Computed values

Nb₃HfO₆ in R3̄, rhombohedral
functional: r2SCAN
isochoric heat capacity (50 K): 20 J/(mol K)
isochoric heat capacity (100 K): 69 J/(mol K)
isochoric heat capacity (200 K): 150 J/(mol K)
isochoric heat capacity (298 K): 191 J/(mol K)
isochoric heat capacity (600 K): 232 J/(mol K)
isochoric heat capacity (1000 K): 243 J/(mol K)

SbTeI in C2/m
functional: r²SCAN+rVV10
isochoric heat capacity (50 K): 45.6 J/(mol K)
isochoric heat capacity (100 K): 63.9 J/(mol K)
isochoric heat capacity (200 K): 71.7 J/(mol K)
isochoric heat capacity (298 K): 73.5 J/(mol K)
isochoric heat capacity (600 K): 74.4 J/(mol K)
isochoric heat capacity (1000 K): 74.7 J/(mol K)

ordered AgIn₀.₅Ga₀.₅TeSe in C2, monoclinic
functional: r²SCAN+rVV10
isochoric heat capacity (50 K): 47.2 J/(mol K)
isochoric heat capacity (100 K): 76.0 J/(mol K)
isochoric heat capacity (200 K): 92.4 J/(mol K)
isochoric heat capacity (298 K): 96.4 J/(mol K)
isochoric heat capacity (600 K): 98.8 J/(mol K)
isochoric heat capacity (1000 K): 99.6 J/(mol K)

Ca₃SeS₂ in P3̄m1, trigonal
functional: r2SCAN
isochoric heat capacity (50 K): 30.0 J/(mol K)
isochoric heat capacity (100 K): 87.0 J/(mol K)
isochoric heat capacity (200 K): 128.4 J/(mol K)
isochoric heat capacity (298 K): 139.8 J/(mol K)
isochoric heat capacity (600 K): 147.0 J/(mol K)
isochoric heat capacity (1000 K): 148.8 J/(mol K)

Cu3Au-type Pt₃Sc
functional: r2SCAN
isochoric heat capacity (50 K): 34.4 J/(mol K)
isochoric heat capacity (100 K): 69.2 J/(mol K)
isochoric heat capacity (200 K): 90.0 J/(mol K)
isochoric heat capacity (298 K): 95.2 J/(mol K)
isochoric heat capacity (600 K): 98.4 J/(mol K)
isochoric heat capacity (1000 K): 99.2 J/(mol K)

AuBi₂GdO₆ in P2/m, monoclinic
functional: r2SCAN
isochoric heat capacity (50 K): 54 J/(mol K)
isochoric heat capacity (100 K): 107 J/(mol K)
isochoric heat capacity (200 K): 175 J/(mol K)
isochoric heat capacity (298 K): 207 J/(mol K)
isochoric heat capacity (600 K): 237 J/(mol K)
isochoric heat capacity (1000 K): 245 J/(mol K)

BaZr2O5 in C2/m
functional: r2SCAN
isochoric heat capacity (50 K): 33.6 J/(mol K)
isochoric heat capacity (100 K): 76.0 J/(mol K)
isochoric heat capacity (200 K): 132.8 J/(mol K)
isochoric heat capacity (298 K): 160.0 J/(mol K)
isochoric heat capacity (600 K): 187.2 J/(mol K)
isochoric heat capacity (1000 K): 195.2 J/(mol K)

cesium periodate (CsIO4) in Pnma, orthorhombic
functional: r2SCAN
isochoric heat capacity (50 K): 57.0 J/(mol K)
isochoric heat capacity (100 K): 81.0 J/(mol K)
isochoric heat capacity (200 K): 105.6 J/(mol K)
isochoric heat capacity (298 K): 119.4 J/(mol K)
isochoric heat capacity (600 K): 138.6 J/(mol K)
isochoric heat capacity (1000 K): 145.2 J/(mol K)

Al₃Pd₂Sm in P6/mmm, hexagonal
functional: r2SCAN
isochoric heat capacity (50 K): 42.0 J/(mol K)
isochoric heat capacity (100 K): 89.4 J/(mol K)
isochoric heat capacity (200 K): 126.6 J/(mol K)
isochoric heat capacity (298 K): 138.0 J/(mol K)
isochoric heat capacity (600 K): 146.4 J/(mol K)
isochoric heat capacity (1000 K): 148.8 J/(mol K)

AlScTeO₆ in P3̄1c, trigonal
functional: r2SCAN
isochoric heat capacity (50 K): 10.8 J/(mol K)
isochoric heat capacity (100 K): 44.1 J/(mol K)
isochoric heat capacity (200 K): 111.6 J/(mol K)
isochoric heat capacity (298 K): 154.8 J/(mol K)
isochoric heat capacity (600 K): 202.5 J/(mol K)
isochoric heat capacity (1000 K): 216.0 J/(mol K)

Sr₅BaTe₆ in C2/m, monoclinic
functional: r²SCAN+rVV10
isochoric heat capacity (50 K): 168 J/(mol K)
isochoric heat capacity (100 K): 254 J/(mol K)
isochoric heat capacity (200 K): 287 J/(mol K)
isochoric heat capacity (298 K): 294 J/(mol K)
isochoric heat capacity (600 K): 298 J/(mol K)
isochoric heat capacity (1000 K): 299 J/(mol K)

MnMgTeO₆ in P3̄1c, trigonal
functional: r²SCAN+U
isochoric heat capacity (50 K): 12.6 J/(mol K)
isochoric heat capacity (100 K): 46.8 J/(mol K)
isochoric heat capacity (200 K): 115.2 J/(mol K)
isochoric heat capacity (298 K): 156.6 J/(mol K)
isochoric heat capacity (600 K): 203.4 J/(mol K)
isochoric heat capacity (1000 K): 216.0 J/(mol K)

Dy2TiO5 in Pnma
functional: r2SCAN
isochoric heat capacity (50 K): 24.0 J/(mol K)
isochoric heat capacity (100 K): 64.0 J/(mol K)
isochoric heat capacity (200 K): 123.2 J/(mol K)
isochoric heat capacity (298 K): 153.6 J/(mol K)
isochoric heat capacity (600 K): 185.6 J/(mol K)
isochoric heat capacity (1000 K): 194.4 J/(mol K)

WAl4 in Cm
functional: r2SCAN
isochoric heat capacity (50 K): 17.0 J/(mol K)
isochoric heat capacity (100 K): 53.5 J/(mol K)
isochoric heat capacity (200 K): 95.0 J/(mol K)
isochoric heat capacity (298 K): 109.5 J/(mol K)
isochoric heat capacity (600 K): 120.5 J/(mol K)
isochoric heat capacity (1000 K): 123.0 J/(mol K)

Sn₂GeF₆ in P1̄, triclinic
functional: r2SCAN
isochoric heat capacity (50 K): 71.1 J/(mol K)
isochoric heat capacity (100 K): 128.7 J/(mol K)
isochoric heat capacity (200 K): 182.7 J/(mol K)
isochoric heat capacity (298 K): 202.5 J/(mol K)
isochoric heat capacity (600 K): 218.7 J/(mol K)
isochoric heat capacity (1000 K): 222.3 J/(mol K)

YTlSe₂ in R3̄m, rhombohedral
functional: r²SCAN+rVV10
isochoric heat capacity (50 K): 49.6 J/(mol K)
isochoric heat capacity (100 K): 79.2 J/(mol K)
isochoric heat capacity (200 K): 93.6 J/(mol K)
isochoric heat capacity (298 K): 96.8 J/(mol K)
isochoric heat capacity (600 K): 99.2 J/(mol K)
isochoric heat capacity (1000 K): 99.6 J/(mol K)

ZnGa2TeSe3 in P1
functional: r²SCAN+rVV10
isochoric heat capacity (50 K): 61.6 J/(mol K)
isochoric heat capacity (100 K): 116.9 J/(mol K)
isochoric heat capacity (200 K): 155.4 J/(mol K)
isochoric heat capacity (298 K): 165.2 J/(mol K)
isochoric heat capacity (600 K): 172.2 J/(mol K)
isochoric heat capacity (1000 K): 173.6 J/(mol K)

Pt₄Zr₃Sb₄ in I4̄2m, tetragonal
functional: r2SCAN
isochoric heat capacity (50 K): 94 J/(mol K)
isochoric heat capacity (100 K): 191 J/(mol K)
isochoric heat capacity (200 K): 249 J/(mol K)
isochoric heat capacity (298 K): 262 J/(mol K)
isochoric heat capacity (600 K): 272 J/(mol K)
isochoric heat capacity (1000 K): 273 J/(mol K)

In₂Zn₃F₈ in C2/m, monoclinic
functional: r²SCAN+rVV10
isochoric heat capacity (50 K): 83 J/(mol K)
isochoric heat capacity (100 K): 165 J/(mol K)
isochoric heat capacity (200 K): 256 J/(mol K)
isochoric heat capacity (298 K): 290 J/(mol K)
isochoric heat capacity (600 K): 315 J/(mol K)
isochoric heat capacity (1000 K): 321 J/(mol K)

ordered W₀.₈₇₅Mo₀.₁₂₅Se₂ in P6̄m2, hexagonal
functional: r²SCAN+rVV10
isochoric heat capacity (50 K): 15.9 J/(mol K)
isochoric heat capacity (100 K): 41.4 J/(mol K)
isochoric heat capacity (200 K): 63.0 J/(mol K)
isochoric heat capacity (298 K): 69.0 J/(mol K)
isochoric heat capacity (600 K): 73.5 J/(mol K)
isochoric heat capacity (1000 K): 74.4 J/(mol K)

PrPS₄ in I4₁/acd, tetragonal
functional: r2SCAN
isochoric heat capacity (50 K): 35.4 J/(mol K)
isochoric heat capacity (100 K): 74.4 J/(mol K)
isochoric heat capacity (200 K): 112.2 J/(mol K)
isochoric heat capacity (298 K): 129.0 J/(mol K)
isochoric heat capacity (600 K): 143.4 J/(mol K)
isochoric heat capacity (1000 K): 147.6 J/(mol K)

SrCaMgP2 in Cmc21
functional: r²SCAN+rVV10
isochoric heat capacity (50 K): 26.0 J/(mol K)
isochoric heat capacity (100 K): 67.0 J/(mol K)
isochoric heat capacity (200 K): 103.0 J/(mol K)
isochoric heat capacity (298 K): 114.0 J/(mol K)
isochoric heat capacity (600 K): 122.0 J/(mol K)
isochoric heat capacity (1000 K): 123.5 J/(mol K)

Re₃P₄ in C2/m, monoclinic
functional: r2SCAN
isochoric heat capacity (50 K): 23.1 J/(mol K)
isochoric heat capacity (100 K): 71.4 J/(mol K)
isochoric heat capacity (200 K): 129.5 J/(mol K)
isochoric heat capacity (298 K): 151.2 J/(mol K)
isochoric heat capacity (600 K): 168.0 J/(mol K)
isochoric heat capacity (1000 K): 172.2 J/(mol K)

La₃O₃S in R3̄, rhombohedral
functional: r2SCAN
isochoric heat capacity (50 K): 34.3 J/(mol K)
isochoric heat capacity (100 K): 84.7 J/(mol K)
isochoric heat capacity (200 K): 136.5 J/(mol K)
isochoric heat capacity (298 K): 154.7 J/(mol K)
isochoric heat capacity (600 K): 169.4 J/(mol K)
isochoric heat capacity (1000 K): 172.9 J/(mol K)